Computed values

Task: estimate the DFT (PBEsol) result for a neutral Cs vacancy in Cs2MoF6 (P-3m1) (27-atom cell).
Answer: electronic DOS in a window of about ±0.4 eV centered on the Fermi energy 0.482 states/eV per atom, degree of spin polarisation around EF 99.89 %, net spin magnetic moment per cell 5 μ_B and highest spin moment of any atom 1.003 μ_B

Q: What does DFT (PBEsol) give for In2Cd3MgCa6 (#107)?
A: The electronic DOS in a window of about ±0.4 eV centered on the Fermi energy is 0.604 states/eV per atom and the highest zone-center phonon frequency of the computed cell is 208.6 1/cm.

Q: What does BEEF-vdW give for CuGeF6 (#148) (remark: doubtful: the average over energy may be far from the value at the Fermi level itself, and can even change the other way)?
A: The electronic DOS in a window of about ±0.4 eV centered on the Fermi energy is 0.336 states/eV per atom.

Q: What does AM05 give for neutral Cu on the W site (14-fold site) in Al4CuRuW2 (#25) (cell size N_atoms = 32)?
A: The electronic DOS in a window of about ±0.4 eV centered on the Fermi energy is 0.468 states/eV per atom.

Q: What does HSE12s give for In6Zr (#225)?
A: The electronic DOS in a window of about ±0.4 eV centered on the Fermi energy is 0.481 states/eV per atom.

Task: estimate the HSE06 hybrid DFT result for Pd3Si (#12).
Answer: electronic DOS in a window of about ±0.4 eV centered on the Fermi energy 0.183 states/eV per atom

Task: estimate the DFT (PBEsol) result for Al4Pt2Cr (#166).
Answer: electronic DOS in a window of about ±0.4 eV centered on the Fermi energy 0.227 states/eV per atom, Voigt–Reuss–Hill shear modulus 85.07 GPa, modulus of elasticity (Hill average) 216.5 GPa, elastic stiffness c11 289.3 GPa, elastic stiffness c12 114.0 GPa and elastic stiffness c13 82.19 GPa

Task: estimate the r2SCAN meta-GGA result for Ir substituting for Pt in L12 CrPt3 (Pm-3m) (1 in 24) (remark: doubtful).
Answer: electronic DOS in a window of about ±0.4 eV centered on the Fermi energy 1.072 states/eV per atom, degree of spin polarisation around EF 48.59 %, net spin magnetic moment per cell 22.81 μ_B and highest spin moment of any atom 3.162 μ_B

Q: What does DFT (PBEsol) give for a neutral Mo vacancy in MoReS2Te2 (Imm2) (24-atom cell)?
A: The electronic DOS in a window of about ±0.4 eV centered on the Fermi energy is 0.439 states/eV per atom.

Q: What does AM05 give for a neutral B interstitial in Al8YCa3 (#156) (cell size N_atoms = 36)?
A: The electronic DOS in a window of about ±0.4 eV centered on the Fermi energy is 0.479 states/eV per atom.

Task: estimate the SOGGA result for BiYLaSe (#8).
Answer: electronic DOS in a window of about ±0.4 eV centered on the Fermi energy 0.432 states/eV per atom

Task: estimate the DFT (PBEsol) result for PuO (#166) (uniaxial strain ε = +0.8% along [1-100]) (remark: doubtful).
Answer: electronic DOS in a window of about ±0.4 eV centered on the Fermi energy 1.678 states/eV per atom

Task: estimate the DFT (PBEsol) result for HfSc2Ba3O9 (#164) ((0001) biaxial strain, ε = -1%).
Answer: electronic DOS in a window of about ±0.4 eV centered on the Fermi energy 0.787 states/eV per atom, E(ε) − E(0) 2.213 meV atom⁻¹ and mean biaxial stress (tension positive) -2.346 GPa

Task: estimate the DFT (PBEsol) result for a neutral Ba vacancy in Ba2Ag4SbAs3 (P-4m2) (30-atom cell) (remark: doubtful: the average over energy may be far from the value at the Fermi level itself, and can even change the other way).
Answer: electronic DOS in a window of about ±0.4 eV centered on the Fermi energy 0.379 states/eV per atom

Task: estimate the DFT (PBEsol) result for a neutral Pd monovacancy in AgAuPdLa (#160) (cell size N_atoms = 32).
Answer: electronic DOS in a window of about ±0.4 eV centered on the Fermi energy 0.441 states/eV per atom

Task: estimate the r2SCAN meta-GGA result for Ni9CoPt2 (#123).
Answer: electronic DOS in a window of about ±0.4 eV centered on the Fermi energy 1.104 states/eV per atom, degree of spin polarisation around EF -71.68 % and highest spin moment of any atom 2.049 μ_B

Q: What does HSE06 hybrid DFT give for β-Pt3Nb (at 15 GPa)?
A: The electronic DOS in a window of about ±0.4 eV centered on the Fermi energy is 0.304 states/eV per atom.

Q: What does HSE06 hybrid DFT give for Pb3SnMg2Fe6 (#44) (at 9 GPa)?
A: The electronic DOS in a window of about ±0.4 eV centered on the Fermi energy is 0.389 states/eV per atom, the degree of spin polarisation around EF is -32.13 % and the highest spin moment of any atom is 2.861 μ_B.

Q: What does HSE06 hybrid DFT give for Sc3ZrO (Pm-3m)?
A: The electronic DOS in a window of about ±0.4 eV centered on the Fermi energy is 1.077 states/eV per atom.

Task: estimate the r2SCAN meta-GGA result for AlW2VC2 (#194).
Answer: electronic DOS in a window of about ±0.4 eV centered on the Fermi energy 0.653 states/eV per atom

Task: estimate the BEEF-vdW result for Co substituting for Fe in BaFeO3 (Pm-3m) (25% Co).
Answer: electronic DOS in a window of about ±0.4 eV centered on the Fermi energy 0.331 states/eV per atom, degree of spin polarisation around EF -35.24 %, net spin magnetic moment per cell 12.43 μ_B and highest spin moment of any atom 2.728 μ_B

Task: estimate the HSE06 hybrid DFT result for a neutral Sr vacancy (12-fold site) in SrYO (P-1) (36-atom cell).
Answer: electronic DOS in a window of about ±0.4 eV centered on the Fermi energy 0.584 states/eV per atom

Task: estimate the r2SCAN+rVV10 result for In2PdCuAu6 (#156) (superlattice period 1 + 1).
Answer: electronic DOS in a window of about ±0.4 eV centered on the Fermi energy 0.341 states/eV per atom

Q: What does HSE06 hybrid DFT give for In4SiS3 (Pmmm)?
A: The electronic DOS in a window of about ±0.4 eV centered on the Fermi energy is 0.250 states/eV per atom.

Task: estimate the HSE06 hybrid DFT result for a neutral Pd monovacancy (site 1 of 4) in ZnCu2Pd9 (#123) (cell size N_atoms = 48).
Answer: electronic DOS in a window of about ±0.4 eV centered on the Fermi energy 0.636 states/eV per atom

Q: What does r2SCAN meta-GGA give for a Hg-for-In substitution (12-fold site) in In5MnLa (#123) (1 out of 20)?
A: The electronic DOS in a window of about ±0.4 eV centered on the Fermi energy is 0.497 states/eV per atom, the degree of spin polarisation around EF is -13.12 %, the net spin magnetic moment per cell is 13.87 μ_B and the highest spin moment of any atom is 3.900 μ_B.

Task: estimate the r2SCAN meta-GGA result for Cr substituting for Cu in L12 PdCu3 (Pm-3m) (1 in 24).
Answer: electronic DOS in a window of about ±0.4 eV centered on the Fermi energy 0.366 states/eV per atom

Task: estimate the r2SCAN meta-GGA result for neutral Ta on the Co site in CoTa4P (#97) (cell size N_atoms = 24).
Answer: electronic DOS in a window of about ±0.4 eV centered on the Fermi energy 0.631 states/eV per atom

Task: estimate the rVV10 result for CoCrCaC2 (#119) (ferromagnetic alignment).
Answer: electronic DOS in a window of about ±0.4 eV centered on the Fermi energy 0.698 states/eV per atom and degree of spin polarisation around EF -7.37 %

Q: What does DFT (PBEsol) give for VLiO2 (#141)?
A: The electronic DOS in a window of about ±0.4 eV centered on the Fermi energy is 0.476 states/eV per atom and the highest spin moment of any atom is 1.174 μ_B.

Q: What does DFT (PBEsol) give for Mn5Li7O12 (#10) (-3% equibiaxial strain in (100), other strain components zero)?
A: The electronic DOS in a window of about ±0.4 eV centered on the Fermi energy is 0.250 states/eV per atom, the degree of spin polarisation around EF is -99.22 %, the highest spin moment of any atom is 2.143 μ_B and the mean biaxial stress (tension positive) is -11.56 GPa.

Q: What does OFR2 give for Sn4Ga2ZrHf (#65) (superlattice period 1 + 1) (remark: doubtful: differences from other cells or methods may come from unequal k-meshes, smearings or other settings)?
A: The electronic DOS in a window of about ±0.4 eV centered on the Fermi energy is 0.593 states/eV per atom.